Q: What does DFT-r2SCAN give for Ti2CuGa3 in Cm?
A: The calculated energy gap is 0.00 eV.

Q: What does DFT-r2SCAN give for Ca3USc2As6 in C2/m?
A: The electron effective mass mn* (density of states) is 12 m_e, the 300 K effective density of conduction-band states NC is 1e+21 cm^-3, the energy of the next conduction band above the lowest one is 0.15 eV, the effective mass of a hole (m*h) is 1.7 m_e, the hole DOS mass mdh is 2.7 m_e and the Nv at room temperature is 1.1e+20 cm^-3.

Task: estimate the DFT-PBEsol result for Sr8RuIr3 in Pm-3m.
Answer: lattice constant a 7.130 Å, calculated density 6.317 g/cc and average distance from each atom to its closest neighbor 3.086 Å

Q: What does DFT-HSE06 give for holes in TmSb in Fm-3m?
A: The peak τ-scaled power factor σS²/τ at room temperature is 0.18 ×10¹⁰ W/(m K² s), the peak τ-scaled power factor σS²/τ at 600 K is 0.79 ×10¹⁰ W/(m K² s) and the peak τ-scaled power factor σS²/τ at 900 K is 1.7 ×10¹⁰ W/(m K² s).